Simulation summary

manganese cobalt germanide (Mn3CoGe4) (space group No. 146) | DFT (r2SCAN) | net moment per formula unit 8.38 μB
scandium selenide (Sc2Se) (space group No. 62) | DFT (r2SCAN) | net moment per formula unit 0.26 μB
zirconium telluride (ZrTe5) (space group No. 63) | r2SCAN+D4 | net moment per formula unit 0.00 μB
lithium barium aluminum silicide (LiBaAl2Si2) (space group No. 164) | DFT (r2SCAN) | net moment per formula unit 0.00 μB
Cr2Ti2HfZrN6 (space group No. 5) | DFT (r2SCAN) (remark: another spin order may be lower) | net moment per formula unit 4.50 μB
GdNi2Ga (space group Pmma) | r2SCAN+rVV10 (remark: the magnetic order is undecided) | net moment per formula unit 7.13 μB
P3N3Br6 (space group No. 8) | r2SCAN+D4 | net moment per formula unit 0.00 μB
FePd intermetallic (space group No. 221) | WC (remark: not the ground state) | net moment per formula unit 3.42 μB
CoCuAu8 (space group Cmmm) | r2SCAN+rVV10 (remark: not the ground state) | net moment per formula unit 1.85 μB
CaGe2O5 (space group No. 2) | DFT (r2SCAN) | net moment per formula unit 0.00 μB
KTiF2BrCl (space group I4/mmm) | r2SCAN+SOC (remark: another spin order may be lower) | net moment per formula unit 1.00 μB
CoO2H (space group R-3m) | DFT (r2SCAN) | net moment per formula unit 0.00 μB
bismuth magnesium beryllium telluride (Bi2Mg7Be16Te23) (space group No. 1) | HSEsol | net moment per formula unit 0.00 μB
Heusler Co2HfGa | DFT (r2SCAN) | net moment per formula unit 0.00 μB
strontium chromium gallium oxide (Sr3CrGaO6) (space group No. 167) | PBE+U | net moment per formula unit 0.00 μB
thallium manganese chloride (TlMnCl3) (space group No. 62) | r2SCAN+U | net moment per formula unit 0.00 μB
Fe3CoB4 (space group C2221) | DFT (PBEsol) (remark: another spin order may be lower) | net moment per formula unit 4.12 μB
strontium lead magnesium sulfide (SrPbMgS4) (space group No. 82) | DFT (r2SCAN) | net moment per formula unit 0.00 μB
Zn2AlSbSe2 (space group C222) | DFT (r2SCAN) | net moment per formula unit 0.00 μB
rubidium thallium vanadium fluoride (Rb2TlV2F7) (space group No. 139) | r2SCAN+U | net moment per formula unit 0.00 μB
Co2Ag2Cu3 intermetallic (space group No. 8) | hybrid DFT (HSE06) (remark: another spin order may be lower) | net moment per formula unit 4.06 μB
nickel iron selenide (NiFe2Se3) (space group No. 167) | r2SCAN+rVV10 | net moment per formula unit 0.00 μB
WRe2Al intermetallic (space group No. 225) | DFT (r2SCAN) | net moment per formula unit 0.00 μB
MnNiS2 (space group R-3m) | MVS (remark: doubtful) | net moment per formula unit 2.67 μB
L12 PtNi3 (space group Pm-3m) | PBEsol+SOC | net moment per formula unit 2.24 μB
TiCu3Ag5 intermetallic (space group No. 44) | HSEsol (remark: another spin order may be lower) | net moment per formula unit 1.77 μB
Fe6AuSn4 (space group R-3m) | DFT-LDA (remark: another spin order may be lower) | net moment per formula unit 12.07 μB
Ba3AcMn2O8 (space group Amm2) | r2SCAN+U | net moment per formula unit 7.0 μB
double perovskite Cs2NaScCl6 | DFT (r2SCAN) | net moment per formula unit 0.00 μB
magnesium titanium oxide (MgTi8O16) (space group No. 1) | r2SCAN+U | net moment per formula unit 2.0 μB
dysprosium palladium antimonide (DyPdSb) (space group No. 186) | DFT (r2SCAN) (remark: 4f moments left out) | net moment per formula unit 0.00 μB
FePtNi6 intermetallic (space group No. 225) | DFT (PBEsol) (remark: another spin order may be lower) | net moment per formula unit 6.92 μB